With Stillinger-Weber (force field), we obtain for CdZnS2 [P3m1] a unit cell volume of 88.62 Å³ and a number of formula units Z of 1.